Calculations on Sr$_{2}$MgZn$_{4}$Ge$_{3}$ (P$\bar{4}$m2) with r2SCAN (remark: metallic, and in good metals electrons carry most of the heat) yield a bulk modulus divided by modulus of rigidity of 1.44, a v$_{l}$ of 4.58 km s⁻¹, a S-wave velocity V$_{S}$ of 2.75 km s⁻¹, an average elastic wave velocity v$_{m}$ of 3.04 km s⁻¹, a Debye temperature (Θ$_{D}$) of 331 K and an amorphous limit of the lattice thermal conductivity of 0.75 W m-1 K-1.
Calculations on SrRhPtGe$_{2}$ (P4/nmm) with r2SCAN (remark: metallic, and in good metals electrons carry most of the heat) yield a bulk modulus divided by modulus of rigidity of 2.37, a v$_{l}$ of 4.40 km s⁻¹, a S-wave velocity V$_{S}$ of 2.29 km s⁻¹, an average elastic wave velocity v$_{m}$ of 2.56 km s⁻¹, a Debye temperature (Θ$_{D}$) of 285 K and an amorphous limit of the lattice thermal conductivity of 0.70 W m-1 K-1.
With r2SCAN, we obtain for Ba$_{3}$WO$_{6}$ (P2$_{1}$/c) a bulk modulus divided by modulus of rigidity of 3.25, a v$_{l}$ of 4.66 km s⁻¹, a S-wave velocity V$_{S}$ of 2.18 km s⁻¹, an average elastic wave velocity v$_{m}$ of 2.45 km s⁻¹, a Debye temperature (Θ$_{D}$) of 284 K and an amorphous limit of the lattice thermal conductivity of 0.76 W m-1 K-1.
With r2SCAN, we obtain for MgZrS$_{3}$ (P2$_{1}$/m) a bulk modulus divided by modulus of rigidity of 1.86, a v$_{l}$ of 5.24 km s⁻¹, a S-wave velocity V$_{S}$ of 2.93 km s⁻¹, an average elastic wave velocity v$_{m}$ of 3.26 km s⁻¹, a Debye temperature (Θ$_{D}$) of 349 K and an amorphous limit of the lattice thermal conductivity of 0.80 W m-1 K-1.
Calculations on La4Pb3 (I-43d) with r2SCAN (remark: metallic, and in good metals electrons carry most of the heat) yield a bulk modulus divided by modulus of rigidity of 1.73, a v$_{l}$ of 3.21 km s⁻¹, a S-wave velocity V$_{S}$ of 1.84 km s⁻¹, an average elastic wave velocity v$_{m}$ of 2.04 km s⁻¹, a Debye temperature (Θ$_{D}$) of 186 K and an amorphous limit of the lattice thermal conductivity of 0.36 W m-1 K-1.
With r2SCAN, we obtain for In$_{3}$CrS$_{6}$ (R3) a bulk modulus divided by modulus of rigidity of 2.55, a v$_{l}$ of 5.31 km s⁻¹, a S-wave velocity V$_{S}$ of 2.70 km s⁻¹, an average elastic wave velocity v$_{m}$ of 3.02 km s⁻¹, a Debye temperature (Θ$_{D}$) of 327 K and an amorphous limit of the lattice thermal conductivity of 0.79 W m-1 K-1.
Calculations on CaRh$_{4}$Ga$_{8}$ (I4/mmm) with r2SCAN (remark: metallic, and in good metals electrons carry most of the heat) yield a bulk modulus divided by modulus of rigidity of 2.05, a v$_{l}$ of 5.21 km s⁻¹, a S-wave velocity V$_{S}$ of 2.83 km s⁻¹, an average elastic wave velocity v$_{m}$ of 3.16 km s⁻¹, a Debye temperature (Θ$_{D}$) of 375 K and an amorphous limit of the lattice thermal conductivity of 0.96 W m-1 K-1.
Calculations on Pd3PtBi2 (Immm) with r2SCAN (remark: metallic, and in good metals electrons carry most of the heat) yield a bulk modulus divided by modulus of rigidity of 5.59, a v$_{l}$ of 3.35 km s⁻¹, a S-wave velocity V$_{S}$ of 1.27 km s⁻¹, an average elastic wave velocity v$_{m}$ of 1.44 km s⁻¹, a Debye temperature (Θ$_{D}$) of 160 K and an amorphous limit of the lattice thermal conductivity of 0.46 W m-1 K-1.
Calculations on Ca$_{5}$TeSe$_{4}$ (I4/m) with r2SCAN+rVV10 yield a bulk modulus divided by modulus of rigidity of 1.47, a v$_{l}$ of 4.95 km s⁻¹, a S-wave velocity V$_{S}$ of 2.96 km s⁻¹, an average elastic wave velocity v$_{m}$ of 3.27 km s⁻¹, a Debye temperature (Θ$_{D}$) of 325 K and an amorphous limit of the lattice thermal conductivity of 0.67 W m-1 K-1.
With r2SCAN+rVV10, we obtain for Cs$_{4}$In$_{2}$S$_{5}$ (P$\bar{1}$) a bulk modulus divided by modulus of rigidity of 2.59, a v$_{l}$ of 2.76 km s⁻¹, a S-wave velocity V$_{S}$ of 1.39 km s⁻¹, an average elastic wave velocity v$_{m}$ of 1.56 km s⁻¹, a Debye temperature (Θ$_{D}$) of 143 K and an amorphous limit of the lattice thermal conductivity of 0.29 W m-1 K-1.
With r2SCAN, we obtain for Be$_{2}$Si$_{2}$AsP$_{3}$ (C2) a bulk modulus divided by modulus of rigidity of 1.31, a v$_{l}$ of 8.14 km s⁻¹, a S-wave velocity V$_{S}$ of 5.01 km s⁻¹, an average elastic wave velocity v$_{m}$ of 5.53 km s⁻¹, a Debye temperature (Θ$_{D}$) of 637 K and an amorphous limit of the lattice thermal conductivity of 1.5 W m-1 K-1.
With r2SCAN+U, we obtain for CaMg$_{14}$VO$_{16}$ (P4/mmm) a bulk modulus divided by modulus of rigidity of 1.29, a v$_{l}$ of 9.46 km s⁻¹, a S-wave velocity V$_{S}$ of 5.84 km s⁻¹, an average elastic wave velocity v$_{m}$ of 6.44 km s⁻¹, a Debye temperature (Θ$_{D}$) of 899 K and an amorphous limit of the lattice thermal conductivity of 2.6 W m-1 K-1.
With r2SCAN, we obtain for Hf$_{5}$Ru$_{4}$Zn (P4/mmm) (remark: metallic, and in good metals electrons carry most of the heat) a bulk modulus divided by modulus of rigidity of 1.89, a v$_{l}$ of 4.89 km s⁻¹, a S-wave velocity V$_{S}$ of 2.73 km s⁻¹, an average elastic wave velocity v$_{m}$ of 3.04 km s⁻¹, a Debye temperature (Θ$_{D}$) of 351 K and an amorphous limit of the lattice thermal conductivity of 0.87 W m-1 K-1.
With r2SCAN+U, we obtain for Ba$_{3}$Fe$_{2}$ZrO$_{8}$ (P$\bar{3}$m1) a bulk modulus divided by modulus of rigidity of 2.10, a v$_{l}$ of 5.47 km s⁻¹, a S-wave velocity V$_{S}$ of 2.95 km s⁻¹, an average elastic wave velocity v$_{m}$ of 3.29 km s⁻¹, a Debye temperature (Θ$_{D}$) of 389 K and an amorphous limit of the lattice thermal conductivity of 1.0 W m-1 K-1.
Calculations on Nd$_{2}$BiN (P4/nmm) with r2SCAN+rVV10 (remark: metallic, and in good metals electrons carry most of the heat) yield a bulk modulus divided by modulus of rigidity of 2.62, a v$_{l}$ of 3.57 km s⁻¹, a S-wave velocity V$_{S}$ of 1.80 km s⁻¹, an average elastic wave velocity v$_{m}$ of 2.02 km s⁻¹, a Debye temperature (Θ$_{D}$) of 203 K and an amorphous limit of the lattice thermal conductivity of 0.46 W m-1 K-1.
With r2SCAN, we obtain for Mg$_{2}$IrPd (P4/mmm) (remark: metallic, and in good metals electrons carry most of the heat) a bulk modulus divided by modulus of rigidity of 2.00, a v$_{l}$ of 4.74 km s⁻¹, a S-wave velocity V$_{S}$ of 2.60 km s⁻¹, an average elastic wave velocity v$_{m}$ of 2.90 km s⁻¹, a Debye temperature (Θ$_{D}$) of 348 K and an amorphous limit of the lattice thermal conductivity of 0.90 W m-1 K-1.
With r2SCAN, we obtain for TiTaMoGa (P4mm) (remark: metallic, and in good metals electrons carry most of the heat) a bulk modulus divided by modulus of rigidity of 2.03, a v$_{l}$ of 5.39 km s⁻¹, a S-wave velocity V$_{S}$ of 2.94 km s⁻¹, an average elastic wave velocity v$_{m}$ of 3.28 km s⁻¹, a Debye temperature (Θ$_{D}$) of 386 K and an amorphous limit of the lattice thermal conductivity of 0.98 W m-1 K-1.
With r2SCAN, we obtain for LaZnSbO (P4/nmm) a bulk modulus divided by modulus of rigidity of 2.42, a v$_{l}$ of 3.93 km s⁻¹, a S-wave velocity V$_{S}$ of 2.03 km s⁻¹, an average elastic wave velocity v$_{m}$ of 2.27 km s⁻¹, a Debye temperature (Θ$_{D}$) of 244 K and an amorphous limit of the lattice thermal conductivity of 0.58 W m-1 K-1.
With r2SCAN, we obtain for MgZn4Ga2 (P-1) (remark: metallic, and in good metals electrons carry most of the heat) a bulk modulus divided by modulus of rigidity of 2.87, a v$_{l}$ of 3.81 km s⁻¹, a S-wave velocity V$_{S}$ of 1.86 km s⁻¹, an average elastic wave velocity v$_{m}$ of 2.09 km s⁻¹, a Debye temperature (Θ$_{D}$) of 245 K and an amorphous limit of the lattice thermal conductivity of 0.65 W m-1 K-1.
With r2SCAN, we obtain for Mn$_{2}$CoPtN (P4/mmm) (remark: metallic, and in good metals electrons carry most of the heat) a bulk modulus divided by modulus of rigidity of 1.95, a v$_{l}$ of 5.21 km s⁻¹, a S-wave velocity V$_{S}$ of 2.88 km s⁻¹, an average elastic wave velocity v$_{m}$ of 3.21 km s⁻¹, a Debye temperature (Θ$_{D}$) of 417 K and an amorphous limit of the lattice thermal conductivity of 1.2 W m-1 K-1.
Calculations on Sr8Sn2Si (C2/m) with r2SCAN (remark: metallic, and in good metals electrons carry most of the heat) yield a bulk modulus divided by modulus of rigidity of 1.71, a v$_{l}$ of 3.30 km s⁻¹, a S-wave velocity V$_{S}$ of 1.89 km s⁻¹, an average elastic wave velocity v$_{m}$ of 2.10 km s⁻¹, a Debye temperature (Θ$_{D}$) of 184 K and an amorphous limit of the lattice thermal conductivity of 0.34 W m-1 K-1.
With r2SCAN, we obtain for Y$_{2}$Ni$_{2}$Zn (Immm) (remark: metallic, and in good metals electrons carry most of the heat) a bulk modulus divided by modulus of rigidity of 2.71, a v$_{l}$ of 4.61 km s⁻¹, a S-wave velocity V$_{S}$ of 2.29 km s⁻¹, an average elastic wave velocity v$_{m}$ of 2.57 km s⁻¹, a Debye temperature (Θ$_{D}$) of 291 K and an amorphous limit of the lattice thermal conductivity of 0.74 W m-1 K-1.
Calculations on La$_{5}$AgTe$_{4}$ (Immm) with r2SCAN+rVV10 (remark: metallic, and in good metals electrons carry most of the heat) yield a bulk modulus divided by modulus of rigidity of 2.27, a v$_{l}$ of 3.74 km s⁻¹, a S-wave velocity V$_{S}$ of 1.97 km s⁻¹, an average elastic wave velocity v$_{m}$ of 2.20 km s⁻¹, a Debye temperature (Θ$_{D}$) of 204 K and an amorphous limit of the lattice thermal conductivity of 0.41 W m-1 K-1.
Calculations on HfFe2Si2 (Pbcm) with r2SCAN (remark: metallic, and in good metals electrons carry most of the heat) yield a bulk modulus divided by modulus of rigidity of 1.65, a v$_{l}$ of 5.95 km s⁻¹, a S-wave velocity V$_{S}$ of 3.45 km s⁻¹, an average elastic wave velocity v$_{m}$ of 3.82 km s⁻¹, a Debye temperature (Θ$_{D}$) of 482 K and an amorphous limit of the lattice thermal conductivity of 1.3 W m-1 K-1.
Calculations on HfAuZn$_{11}$ (C2/m) with r2SCAN (remark: metallic, and in good metals electrons carry most of the heat) yield a bulk modulus divided by modulus of rigidity of 1.97, a v$_{l}$ of 4.50 km s⁻¹, a S-wave velocity V$_{S}$ of 2.47 km s⁻¹, an average elastic wave velocity v$_{m}$ of 2.76 km s⁻¹, a Debye temperature (Θ$_{D}$) of 334 K and an amorphous limit of the lattice thermal conductivity of 0.87 W m-1 K-1.
Calculations on Ti$_{6}$VRh$_{5}$ (Cmmm) with r2SCAN (remark: metallic, and in good metals electrons carry most of the heat) yield a bulk modulus divided by modulus of rigidity of 3.34, a v$_{l}$ of 5.86 km s⁻¹, a S-wave velocity V$_{S}$ of 2.71 km s⁻¹, an average elastic wave velocity v$_{m}$ of 3.05 km s⁻¹, a Debye temperature (Θ$_{D}$) of 372 K and an amorphous limit of the lattice thermal conductivity of 1.0 W m-1 K-1.
Calculations on Ba3Pt7In2 (R-3m) with r2SCAN (remark: metallic, and in good metals electrons carry most of the heat) yield a bulk modulus divided by modulus of rigidity of 2.53, a v$_{l}$ of 3.52 km s⁻¹, a S-wave velocity V$_{S}$ of 1.79 km s⁻¹, an average elastic wave velocity v$_{m}$ of 2.01 km s⁻¹, a Debye temperature (Θ$_{D}$) of 215 K and an amorphous limit of the lattice thermal conductivity of 0.51 W m-1 K-1.
Calculations on Mg$_{14}$FeAlO$_{16}$ (Pmmm) with r2SCAN+U yield a bulk modulus divided by modulus of rigidity of 1.39, a v$_{l}$ of 9.29 km s⁻¹, a S-wave velocity V$_{S}$ of 5.63 km s⁻¹, an average elastic wave velocity v$_{m}$ of 6.22 km s⁻¹, a Debye temperature (Θ$_{D}$) of 880 K and an amorphous limit of the lattice thermal conductivity of 2.6 W m-1 K-1.
Calculations on Yb$_{2}$Zn(SO$_{4}$)$_{2}$(TeO$_{3}$)$_{2}$ (P$\bar{1}$) with r2SCAN yield a bulk modulus divided by modulus of rigidity of 1.60, a v$_{l}$ of 3.85 km s⁻¹, a S-wave velocity V$_{S}$ of 2.25 km s⁻¹, an average elastic wave velocity v$_{m}$ of 2.49 km s⁻¹, a Debye temperature (Θ$_{D}$) of 306 K and an amorphous limit of the lattice thermal conductivity of 0.79 W m-1 K-1.
Calculations on La$_{2}$Ag$_{3}$ZnGa$_{4}$ (P$\bar{4}$m2) with r2SCAN (remark: metallic, and in good metals electrons carry most of the heat) yield a bulk modulus divided by modulus of rigidity of 2.43, a v$_{l}$ of 4.10 km s⁻¹, a S-wave velocity V$_{S}$ of 2.11 km s⁻¹, an average elastic wave velocity v$_{m}$ of 2.37 km s⁻¹, a Debye temperature (Θ$_{D}$) of 256 K and an amorphous limit of the lattice thermal conductivity of 0.61 W m-1 K-1.
With r2SCAN+rVV10, we obtain for Ag$_{3}$VSeS$_{3}$ (R3m) a bulk modulus divided by modulus of rigidity of 2.98, a v$_{l}$ of 2.95 km s⁻¹, a S-wave velocity V$_{S}$ of 1.42 km s⁻¹, an average elastic wave velocity v$_{m}$ of 1.60 km s⁻¹, a Debye temperature (Θ$_{D}$) of 160 K and an amorphous limit of the lattice thermal conductivity of 0.36 W m-1 K-1.
With r2SCAN, we obtain for Ca$_{2}$AgSi$_{2}$ (C2/m) (remark: metallic, and in good metals electrons carry most of the heat) a bulk modulus divided by modulus of rigidity of 1.46, a v$_{l}$ of 5.56 km s⁻¹, a S-wave velocity V$_{S}$ of 3.33 km s⁻¹, an average elastic wave velocity v$_{m}$ of 3.68 km s⁻¹, a Debye temperature (Θ$_{D}$) of 391 K and an amorphous limit of the lattice thermal conductivity of 0.86 W m-1 K-1.